First-principles data

| Crystal | Symmetry | Functional | Result |
|---|---|---|---|
| Pt3LuB | P4mm | DFT (r2SCAN) | unit-cell volume (5 atoms) 77.45 Å³ |
| Fe2MnV3C | Fd-3m | DFT (PBEsol) | unit-cell volume 1196 Å³; number of formula units Z 16 |
| In2CdPd9 | P-3m1 | HISS | unit-cell volume (Z = 1) 191.8 Å³ |
| In4NP2As | Pmm2 | DFT (PBEsol) | unit-cell volume 185.2 Å³; number of formula units Z 1; volume per atom 23.15 Å³ |
| InBa5I4 | I4/m | DFT (r2SCAN) | unit-cell volume (Z = 2) 904.0 Å³ |
| AlB2-type VB2 | P6/mmm | DFT (LDA) | unit-cell volume (Z = 1) 22.47 Å³ |
| β-AlCo | - | optB86b-vdW | unit-cell volume (Z = 1) 22.79 Å³ |
| ordered Ba0.5Sr0.5TiO3 | P4/mmm | PET-OMat-S (machine-learned potential) | unit-cell volume (10 atoms) 126.9 Å³ |
| BiTiO3 | Pm-3m | DFT (PBE) | unit-cell volume (5 atoms) 62.98 Å³ |
| WPtSrO6 | P312 | PET-OMat-S (machine-learned potential) | unit-cell volume 132.5 Å³; number of atoms in the cell 9 |
| Cu2Mg | Fd-3m | DFT (r2SCAN) | unit-cell volume (Z = 8) 336.7 Å³; volume per atom 14.03 Å³ |
| Ga2ZnCu2Se2S3 | Cm | DFT (r2SCAN) | unit-cell volume 400.6 Å³; number of atoms in the cell 20 |